Simulation summary

r2SCAN meta-GGA predicts that CsHg(SO₄)₂ (space group P-3) has a calculated E_g (with SOC) of 0.00 eV.

r2SCAN meta-GGA gives RhBiSb (space group P2₁/c) a calculated E_g (with SOC) of 0.00 eV.